Calculated properties

SevenNet-0 (machine-learned potential) gives rhombohedral InAl3PSb3 (R3m, No. 160) a cell volume V (hexagonal axes) of 704.4 Å³ and a number of formula units Z of 3. optB86b-vdW gives hexagonal-diamond Ge (P63/mmc) a conventional cell volume (4 atoms) of 95.67 Å³. r²SCAN+SOC predicts that monoclinic GePb3C3Sn (Cm, No. 8) has a volume of the unit cell of 330.9 Å³ and a number of formula units Z of 2. DFT-PBEsol predicts that Ba2CuB2O6 (R-3m) has a unit cell volume (hexagonal axes, 33 atoms) of 400.3 Å³. DFT-PBEsol predicts that tetragonal In3AgGa4S8 (P4/m, No. 83) has a unit cell volume (Z = 1) of 346.3 Å³. BLYP predicts that hexagonal HfCuIn (P-62m, No. 189) has a cell volume (9 atoms) of 174.0 Å³. AM05 predicts that tetragonal Ru2Al3 (I4/mmm, No. 139) has a unit-cell volume (Z = 2) of 134.4 Å³. DFT-r2SCAN predicts that rhombohedral MgZn12 (R-3, No. 148) has a cell volume V (hexagonal axes) of 574.1 Å³, a number of formula units Z of 3 and a volume per atom of 14.72 Å³. DFT-r2SCAN predicts that hexagonal HfMoAs (P-62m, No. 189) has a conventional cell volume of 151.2 Å³, a number of formula units Z of 3 and a volume per atom of 16.80 Å³. DFT-r2SCAN predicts that orthorhombic Ti3Ru4Sn (Pmmm, No. 47) has a volume of the unit cell (8 atoms) of 119.2 Å³. DFT-PBE predicts that hexagonal close-packed Ru has a cell volume (2 atoms) of 27.59 Å³ and a volume per atom of 13.79 Å³. SOGGA predicts that Sc3AuGa2 (P4/mmm) has a cell volume of 109.9 Å³ and a number of formula units Z of 1. PET-MAD-S 1.6 (machine-learned potential) gives rhombohedral ZnCN2 (R-3m, No. 166) a unit cell volume (hexagonal axes, Z = 3) of 126.6 Å³. DFT-r2SCAN predicts that trigonal TlCrSeO6 (P312, No. 149) has a unit cell volume (9 atoms) of 101.7 Å³ and a volume per atom of 11.30 Å³. rVV10 predicts that rhombohedral BiSbSeTe2 (R-3m, No. 166) has a volume of the conventional unit cell (hexagonal axes) of 994.7 Å³, a number of formula units Z of 6 and a volume per atom of 33.16 Å³. rigid-ion Morse (force field) gives monoclinic SnSi3O8 (C2, No. 5) a unit cell volume (24 atoms) of 354.5 Å³ and a volume per atom of 14.77 Å³.